With DFT-r2SCAN, we obtain for ScTaRuIr (F-43m) an E_above_hull of 88 meV/atom, a cohesive energy per atom of 7.05 eV/atom, a density of states at the Fermi level of 0.64 per eV per atom, a bare linear specific-heat coefficient γb of 6.04 mJ/(mol K²), a density of 13.37 g/cm^3 and a heat of formation with spin-orbit effects included of -0.702 eV/atom.
With r2SCAN+U, we obtain for Sr3MgMn2O7 (Pmm2) an E_above_hull of 65 meV/atom, a density of states at the Fermi level of 0.05 per eV per atom, a bare linear specific-heat coefficient γb of 1.6 mJ/(mol K²) and a density of 4.97 g/cm^3.
With r2SCAN+rVV10, we obtain for La4CTe2S (P2/m) an E_above_hull of 26 meV/atom, a cohesive energy per atom of 5.69 eV/atom, a density of states at the Fermi level of 0.37 per eV per atom, a bare linear specific-heat coefficient γb of 7.04 mJ/(mol K²), a density of 6.30 g/cm^3 and a heat of formation with spin-orbit effects included of -1.596 eV/atom.
With DFT-r2SCAN, we obtain for Ti5Co6Al (Immm) an E_above_hull of 9 meV/atom, a cohesive energy per atom of 5.08 eV/atom, a density of states at the Fermi level of 0.42 per eV per atom, a bare linear specific-heat coefficient γb of 12.0 mJ/(mol K²) and a density of 6.58 g/cm^3.
With DFT-r2SCAN, we obtain for HfNbFe2 (P4/mmm) an E_above_hull of 156 meV/atom, a cohesive energy per atom of 5.57 eV/atom, a density of states at the Fermi level of 0.68 per eV per atom, a bare linear specific-heat coefficient γb of 6.40 mJ/(mol K²), a density of 10.58 g/cm^3 and a heat of formation with spin-orbit effects included of -0.043 eV/atom.
With r2SCAN+rVV10, we obtain for orthorhombic tin antimonide SnSb (Cmcm, no. 63) an E_above_hull of 25 meV/atom, a cohesive energy per atom of 3.12 eV/atom, a density of states at the Fermi level of 0.35 per eV per atom, a bare linear specific-heat coefficient γb of 1.68 mJ/(mol K²), a density of 6.71 g/cm^3 and a heat of formation with spin-orbit effects included of 0.012 eV/atom. As measured, SnSb (B1, Fm-3m) has a density of 6.94 g/cm³.
Calculations on cubic intermetallic MgTiZn2 (Fm-3m, no. 225) with DFT-r2SCAN yield an E_above_hull of 100 meV/atom, a cohesive energy per atom of 2.45 eV/atom, a density of states at the Fermi level of 0.40 per eV per atom, a bare linear specific-heat coefficient γb of 3.76 mJ/(mol K²) and a density of 5.31 g/cm^3.
With DFT-r2SCAN, we obtain for MgMn2Au4Al (P4/mmm) an E_above_hull of 23 meV/atom, a cohesive energy per atom of 3.60 eV/atom, a density of states at the Fermi level of 0.31 per eV per atom, a bare linear specific-heat coefficient γb of 5.84 mJ/(mol K²), a density of 11.91 g/cm^3 and a heat of formation with spin-orbit effects included of -0.432 eV/atom.
Calculations on rhombohedral intermetallic CaIr6Al12 (R-3m, no. 166) with DFT-r2SCAN yield an E_above_hull of 121 meV/atom, a cohesive energy per atom of 5.38 eV/atom, a density of states at the Fermi level of 0.32 per eV per atom, a bare linear specific-heat coefficient γb of 14.2 mJ/(mol K²), a density of 7.88 g/cm^3 and a heat of formation with spin-orbit effects included of -0.745 eV/atom.
Calculations on rhombohedral intermetallic CaLa2Ag2Al7 (R-3m, no. 166) with DFT-r2SCAN yield an E_above_hull of 21 meV/atom, a cohesive energy per atom of 3.83 eV/atom, a density of states at the Fermi level of 0.42 per eV per atom, a bare linear specific-heat coefficient γb of 11.9 mJ/(mol K²) and a density of 4.78 g/cm^3.
With DFT-r2SCAN, we obtain for monoclinic intermetallic HfZr2Au6 (C2/m, no. 12) an E_above_hull of 47 meV/atom, a cohesive energy per atom of 4.83 eV/atom, a density of states at the Fermi level of 0.46 per eV per atom, a bare linear specific-heat coefficient γb of 9.81 mJ/(mol K²), a density of 15.1 g/cm^3 and a heat of formation with spin-orbit effects included of -0.608 eV/atom.
Calculations on orthorhombic Cu2SnSiTe4 (Fmm2, no. 42) with r2SCAN+rVV10 yield an E_above_hull of 114 meV/atom, a cohesive energy per atom of 3.36 eV/atom, a density of states at the Fermi level of 0.015 per eV per atom, a bare linear specific-heat coefficient γb of 0.32 mJ/(mol K²), a density of 5.74 g/cm^3 and a heat of formation with spin-orbit effects included of -0.034 eV/atom.
Calculations on hexagonal intermetallic CoIr5 (P-62m, no. 189) with DFT-r2SCAN yield an E_above_hull of 66 meV/atom, a cohesive energy per atom of 6.66 eV/atom, a density of states at the Fermi level of 0.84 per eV per atom, a bare linear specific-heat coefficient γb of 11.88 mJ/(mol K²), a density of 20.48 g/cm^3 and a heat of formation with spin-orbit effects included of 0.062 eV/atom.
Calculations on tetragonal intermetallic Y2RuZn (P4/mmm, no. 123) with DFT-r2SCAN yield an E_above_hull of 0.0 meV/atom, a cohesive energy per atom of 4.40 eV/atom, a density of states at the Fermi level of 0.63 per eV per atom, a bare linear specific-heat coefficient γb of 5.92 mJ/(mol K²) and a density of 6.75 g/cm^3.
With r2SCAN+rVV10, we obtain for cubic francium silver americium iodide Fr2AgAmI6 (Fm-3m, no. 225) an E_above_hull of 6 meV/atom, a density of states at the Fermi level of 0.54 per eV per atom, a bare linear specific-heat coefficient γb of 12.7 mJ/(mol K²), a density of 5.89 g/cm^3 and a heat of formation with spin-orbit effects included of -1.306 eV/atom.
With DFT-r2SCAN, we obtain for tetragonal intermetallic Rh3PdPt4 (I4/mmm, no. 139) an E_above_hull of 15 meV/atom, a cohesive energy per atom of 5.41 eV/atom, a density of states at the Fermi level of 1.44 per eV per atom, a bare linear specific-heat coefficient γb of 27.20 mJ/(mol K²), a density of 16.85 g/cm^3 and a heat of formation with spin-orbit effects included of -0.026 eV/atom.